First-principles data

Crystal & Theory & Solution energy of copper [eV] & Cu migration barrier [eV] & GB energy [J/m^2] \\
\hline
2-nm TiN containing (Al, S) co-doped Σ5(210) grain boundaries & GGA-PBE & 0.955 & 0.895 & -0.677 \\